DFT results

| formula | space group | case | theory | result | measured |
|---|---|---|---|---|---|
| hexagonal La2O2S | P-3m1 | at 8 GPa | DFT (PBEsol) | minimum optical phonon frequency ω_min at the Γ point (imaginary modes negative) 115.5 cm-1; directionally averaged lattice thermal conductivity κ_L at 300 K 20.81 W/(m·K); κ_ph(300 K) perpendicular to the c axis 22.38 W/(m·K); c-axis phonon thermal conductivity κ_ph at T = 300 K 17.65 W/(m·K); isotropic average of the lattice thermal conductivity tensor at 300 K in the absence of isotopic disorder 20.84 W/(m·K) | La2O2S (hexagonal, P-3m1) at ambient pressure: thermal conductivity = 0.05 W/(cm K) (single crystal) |
| SrAgP | P-6m2 | - | r2SCAN meta-GGA | density ρ 5.31 g/cm3; formation energy with respect to competing phases 45 meV per atom; energy of cohesion 3.53 eV per atom; density of states at the Fermi level 0.10 per eV per atom | - |
| ScRh3H2 | R3m | - | r2SCAN meta-GGA | density ρ 8.98 g/cm3; energy of cohesion 4.66 eV per atom; density of states at the Fermi level 0.505 per eV per atom | - |
| AlGeF7 | Imma | - | HSE06 hybrid DFT | calculated direct gap E_g^dir 8.43 eV | - |
| Ga2YN3 | I-4m2 | - | DFT (PBEsol) | density ρ 5.606 g/cm3; avg. NN distance r_NN 2.022 angstrom; unit cell dimension a 3.360 angstrom; lattice constant c 14.19 angstrom; mean distance between the yttrium site and the 4 closest atoms 2.204 angstrom | - |
| FeCrO4 | I-4 | - | r2SCAN meta-GGA | maximum local magnetic moment 3.51 μB; magnetisation μ_0M 0.40 T; lowest energy among non-FM spin configurations, referenced to FM 64 meV per magnetic atom | - |
| 34 nm of Si with 4×10²⁰ cm⁻³ P on 5×10¹⁸ cm⁻³ B, after 0.001 s at 1150 °C with 3 times the interstitials | - | - | r2SCAN solubility by mass action in a pair-diffusion simulation | active surface dopant concentration N_s 24.4 10¹⁹ cm⁻³ | - |
| Gd2Rh3Ir | R-3m | - | r2SCAN meta-GGA | maximum local magnetic moment 7.12 μB; magnetisation μ_0M 1.53 T; abs(P(E_F)) 5 %; lowest energy among non-FM spin configurations, referenced to FM 18 meV per magnetic atom | - |